* Pt4Cu (I4/m), (110) surface, 8.6 Å film: r2SCAN+SOC (remark: doubtful: it includes the strain energy of another functional's geometry) specific surface energy 2.31 J m-2
* SSiTe (20$\bar{1}$) (C2/m): DFT-r2SCAN (remark: perhaps lowered by a distortion) specific surface energy 0.04 J m-2
* O$_3$RaZr (310) (Pm$\bar{3}$m): DFT-r2SCAN specific surface energy 1.31 J m-2
* Ag$_2$S$_2$SiTe (010) (Imm2): r2SCAN+rVV10 specific surface energy 0.38 J m-2
* AsAuC$_2$Ti$_4$ (11$\bar{2}$0) (P$\bar{6}$m2), 4.6 Å film: DFT-HSE06 (remark: doubtful: it includes the strain energy of another functional's geometry) specific surface energy 2.18 J m-2
* Al$_4$CoLa (101) (Pmma), outermost layer half a plane of Al, subsurface La: DFT-r2SCAN specific surface energy 1.50 J m-2
* ZnSnP$_2$ (zinc tin phosphide) (P31m), (21$\bar{3}$0) surface plane: r2SCAN+rVV10 (remark: perhaps lowered by a distortion) specific surface energy 0.85 J m-2
* MgNdPt (10$\bar{1}$0) (P$\bar{6}$2m), outermost layer Nd, subsurface Pt: DFT-r2SCAN specific surface energy 1.15 J m-2
* cubic BaF2 (Fm-3m), (110) surface, 4.3 Å film: DFT-HSE06 specific surface energy 0.39 J m-2 [expt.: BaF2 (Fm-3m): surface energy = 0.28 J/m² (single crystal, solid-vapour)]
* Ir$_5$V$_4$W (110) (P4/mmm), 7.7 Å film: PET-OMat-S (machine-learned potential) specific surface energy 2.94 J m-2
* CSi$_3$Sn (11$\bar{2}$0) (R3m), 7.4 Å film: DFT-r2SCAN specific surface energy 0.84 J m-2
* Hf2NiAl3 (R-3m), (02-21) surface: DFT-r2SCAN specific surface energy 1.96 J m-2